{"compound": "monoclinic C14H8N2O2", "space_group": "P21/c, No. 14", "method": "r2SCAN+rVV10", "electron density of states mass [m_e]": 7.1, "effective density of conduction states at 300 K [per cm³]": 4.7e+20, "distance to the next conduction band [eV]": 0.00, "hole mass [m_e]": 8.4, "hole density of states mass [m_e]": 8.6, "effective density of valence states at 300 K [per cm³]": 6.3e+20}